Ti2MoSnH2 in P42/mmc, element: H by a learned potential, harmonic, on a structure that the potential relaxed and DFT didn't -> edge ratio ν_high/ν_low of the lowest-lying vibrational band gap predicted by an ML potential (1 for a gapless spectrum) 3.03, vibrational zero-point energy calculated with a machine learning force field 101.5 meV/atom, S_vib (298 K, MLIP) 122.4 J/(mol K), centroid of the H partial VDOS from a machine-learned force field (MLFF) 1261 cm⁻¹, rms displacement of H along one axis at 298 K from a machine-learned potential 0.128 Å
sodium uranium fluoride Na₂UF₆ in P-3 by PET-OMat, harmonic (on a structure that the potential relaxed and DFT didn't) -> edge ratio ν_high/ν_low of the lowest-lying vibrational band gap predicted by an ML potential (1 for a gapless spectrum) 1, vibrational zero-point energy calculated with a machine learning force field 39.4 meV/atom, S_vib (298 K, MLIP) 262.8 J/(mol K), harmonic vibrational heat capacity at T = 298 K using a machine-learning force field (MLFF) 202.5 J/(mol K)
yttrium niobium nitride YNb₂N₄ in C2/m by PET-MAD, harmonic (on a structure that the potential relaxed and DFT didn't) -> edge ratio ν_high/ν_low of the lowest-lying vibrational band gap predicted by an ML potential (1 for a gapless spectrum) 1.02, vibrational zero-point energy calculated with a machine learning force field 63.4 meV/atom, S_vib (298 K, MLIP) 139.3 J/(mol K), harmonic vibrational heat capacity at T = 298 K using a machine-learning force field (MLFF) 136.5 J/(mol K)
strontium palladium carbide Sr₂PdC₃ in P3m1 by a learned potential, harmonic, on a structure that the potential relaxed and DFT didn't -> edge ratio ν_high/ν_low of the lowest-lying vibrational band gap predicted by an ML potential (1 for a gapless spectrum) 1, vibrational zero-point energy calculated with a machine learning force field 89.4 meV/atom, S_vib (298 K, MLIP) 159.6 J/(mol K)
intermetallic KBi₄ in F-43m, element: K by a learned potential, harmonic, on a structure that the potential relaxed and DFT didn't -> edge ratio ν_high/ν_low of the lowest-lying vibrational band gap predicted by an ML potential (1 for a gapless spectrum) 1, vibrational zero-point energy calculated with a machine learning force field 10.8 meV/atom, S_vib (298 K, MLIP) 298.0 J/(mol K), centroid of the K partial VDOS from a machine-learned force field (MLFF) 88 cm⁻¹, rms displacement of K along one axis at 298 K from a machine-learned potential 0.189 Å
CuBe2InTe4 in I-4 by a learned potential, harmonic, on a structure that the potential relaxed and DFT didn't -> edge ratio ν_high/ν_low of the lowest-lying vibrational band gap predicted by an ML potential (1 for a gapless spectrum) 2.16, vibrational zero-point energy calculated with a machine learning force field 37.4 meV/atom, S_vib (298 K, MLIP) 273.6 J/(mol K)
MoO3 in Ama2 by a learned potential, harmonic, on a structure that the potential relaxed and DFT didn't -> edge ratio ν_high/ν_low of the lowest-lying vibrational band gap predicted by an ML potential (1 for a gapless spectrum) 1, vibrational zero-point energy calculated with a machine learning force field 77.2 meV/atom, S_vib (298 K, MLIP) 74.0 J/(mol K); vs observed: MoO3 (orthorhombic, Pnma): standard entropy 77.7 J/(mol K) (298 K)
RbBiO3 in Pm-3m by a learned potential, harmonic, on a structure that the potential relaxed and DFT didn't -> edge ratio ν_high/ν_low of the lowest-lying vibrational band gap predicted by an ML potential (1 for a gapless spectrum) 1.03, vibrational zero-point energy calculated with a machine learning force field 43.9 meV/atom, S_vib (298 K, MLIP) 143.0 J/(mol K), octahedral rotation mode frequency from a machine-learning interatomic potential (negative values denote imaginary modes) 49 cm⁻¹
OsPSb in P2₁/c, element: Sb by a learned potential, harmonic, on a structure that the potential relaxed and DFT didn't -> edge ratio ν_high/ν_low of the lowest-lying vibrational band gap predicted by an ML potential (1 for a gapless spectrum) 1.03, vibrational zero-point energy calculated with a machine learning force field 41.8 meV/atom, S_vib (298 K, MLIP) 81.6 J/(mol K), centroid of the Sb partial VDOS from a machine-learned force field (MLFF) 172 cm⁻¹, rms displacement of Sb along one axis at 298 K from a machine-learned potential 0.057 Å
lutetium copper telluride LuCuTe₂ in P2/m by PET-MAD, harmonic (on a structure that the potential relaxed and DFT didn't) -> edge ratio ν_high/ν_low of the lowest-lying vibrational band gap predicted by an ML potential (1 for a gapless spectrum) 1, vibrational zero-point energy calculated with a machine learning force field 19.5 meV/atom, S_vib (298 K, MLIP) 180.0 J/(mol K), harmonic vibrational heat capacity at T = 298 K using a machine-learning force field (MLFF) 97.2 J/(mol K)
nickel cobalt fluoride NiCoF₄ in Cmmm by a learned potential, harmonic, on a structure that the potential relaxed and DFT didn't -> edge ratio ν_high/ν_low of the lowest-lying vibrational band gap predicted by an ML potential (1 for a gapless spectrum) 1, vibrational zero-point energy calculated with a machine learning force field 53.4 meV/atom, S_vib (298 K, MLIP) 132.0 J/(mol K)
AsMg₂N₃ in Cc by PET-MAD, harmonic (on a structure that the potential relaxed and DFT didn't) -> edge ratio ν_high/ν_low of the lowest-lying vibrational band gap predicted by an ML potential (1 for a gapless spectrum) 1.09, vibrational zero-point energy calculated with a machine learning force field 81.7 meV/atom, S_vib (298 K, MLIP) 85.8 J/(mol K), harmonic vibrational heat capacity at T = 298 K using a machine-learning force field (MLFF) 103.2 J/(mol K)
rubidium lutetium oxide RbLuO₂ in R-3m, element: Lu by PET-MAD, harmonic, on a structure that the potential relaxed and DFT didn't -> edge ratio ν_high/ν_low of the lowest-lying vibrational band gap predicted by an ML potential (1 for a gapless spectrum) 1.23, vibrational zero-point energy calculated with a machine learning force field 43.6 meV/atom, S_vib (298 K, MLIP) 113.2 J/(mol K), centroid of the Lu partial VDOS from a machine-learned force field (MLFF) 131 cm⁻¹, MLIP-predicted mean force constant ⟨k⟩ of Lu atoms 213 N/m, rms displacement of Lu along one axis at 0 K from a machine-learned potential 0.0297 Å
lithium copper iron oxide Li₇CuFe₂O₁₀ in C2 by PET-OMat, harmonic, on a structure that the potential relaxed and DFT didn't -> edge ratio ν_high/ν_low of the lowest-lying vibrational band gap predicted by an ML potential (1 for a gapless spectrum) 1, vibrational zero-point energy calculated with a machine learning force field 63.8 meV/atom, S_vib (298 K, MLIP) 346 J/(mol K)
Na2ZnTiSe4 in I-42m, element: Na by a learned potential, harmonic, on a structure that the potential relaxed and DFT didn't -> edge ratio ν_high/ν_low of the lowest-lying vibrational band gap predicted by an ML potential (1 for a gapless spectrum) 1.07, vibrational zero-point energy calculated with a machine learning force field 26.6 meV/atom, S_vib (298 K, MLIP) 312.0 J/(mol K), centroid of the Na partial VDOS from a machine-learned force field (MLFF) 111 cm⁻¹, rms displacement of Na along one axis at 298 K from a machine-learned potential 0.198 Å
niobium nickel telluride NbNi₅Te₂ in I4/mmm, element: Ni by PET-MAD, harmonic (on a structure that the potential relaxed and DFT didn't) -> edge ratio ν_high/ν_low of the lowest-lying vibrational band gap predicted by an ML potential (1 for a gapless spectrum) 1, vibrational zero-point energy calculated with a machine learning force field 32.3 meV/atom, S_vib (298 K, MLIP) 259.2 J/(mol K), harmonic vibrational heat capacity at T = 298 K using a machine-learning force field (MLFF) 187.2 J/(mol K), centroid of the Ni partial VDOS from a machine-learned force field (MLFF) 197 cm⁻¹, rms displacement of Ni along one axis at 298 K from a machine-learned potential 0.080 Å